Crystal & Space group & Theory & Magnetization M [μB per atom] \\
\hline
Ti$_{2}$Ir & I4/mmm, No. 139 & DFT (r2SCAN) & 0.00 \\
Na$_{2}$SrSbH & P4$_{2}$/mmc, No. 131 & r²SCAN+rVV10 & 0.00 \\